Calculated properties

DFT (r2SCAN) run on TaFeCoGa [F-43m] (remark: metallic, and in good metals electrons carry most of the heat) finished: bulk over shear modulus = 1.77, longitudinal sound speed = 5.42 km/s, transverse sound speed = 3.08 km/s, mean sound speed = 3.42 km/s, Debye temperature = 433 K, minimum lattice thermal conductivity = 1.2 W/(m K)
DFT (r2SCAN) run on Hf2Pt [Fd-3m] finished: bulk over shear modulus = 2.21, longitudinal sound speed = 4.12 km/s, transverse sound speed = 2.19 km/s, mean sound speed = 2.45 km/s, Debye temperature = 268 K, minimum lattice thermal conductivity = 0.64 W/(m K)